Simulation summary

Sn2AuNi2 (P3m1) | BLYP | lowest optical phonon at the zone centre (negative if imaginary) 33.13 cm⁻¹